LuCoAl (Amm2) | r²SCAN | elastic shear modulus 55 GPa | Young's modulus (Y) 138 GPa
ScPdAs (P-62m) | r²SCAN | principal EFG component Vzz at the Sc site -0.99 ×10²¹ V/m² | EFG asymmetry (Sc) 0.95 | absolute value of eQV_zz/h at the scandium nucleus 5.29 MHz | max. NQR freq. (Sc) 1.02 MHz
CsSbBrF3 (P-1) | r²SCAN | n(Cs 5p) per atom summed over filled states 6.0 | centre of gravity of the occupied Cs 5p states with respect to the top of the valence band -6.38 eV | n(Sb 5s) per atom summed over filled states 1.7 | centre of gravity of the occupied Sb 5s states with respect to the top of the valence band -6.05 eV | n(Sb 5p) per atom summed over filled states 1.3 | centre of gravity of the occupied Sb 5p states with respect to the top of the valence band -3.89 eV
Zn2CrTa2O8 (C2/c) | r2SCAN+U | energy above the convex hull 76 meV per atom | crystallographic density Dx 7.53 g/cm^3 | formation energy per atom including spin-orbit coupling -2.533 eV per atom
SrMg3SiN4 (I41/a) | r²SCAN | calculated Eg 3.16 eV [experiment: band gap = 3.9 eV (approximate)]
Ti2RuIr (Fm-3m), 193Ir Mössbauer resonance | r²SCAN | δIS (Ir, rel. to Ir metal) 1.51 mm/s | quadrupolar splitting for Ir 0.00 mm/s
Ba(SH)2 (P-3m1) | r2SCAN+rVV10 | calculated Eg 3.44 eV
CaLaMg2In2 (P-3m1) | r²SCAN | principal EFG component Vzz at the Ca site -1.49 ×10²¹ V/m² | EFG asymmetry (Ca) 0.00 | absolute value of eQV_zz/h at the calcium nucleus 1.47 MHz | max. NQR freq. (Ca) 0.316 MHz | principal EFG component Vzz at the La site 1.31 ×10²¹ V/m² | EFG asymmetry (La) 0.00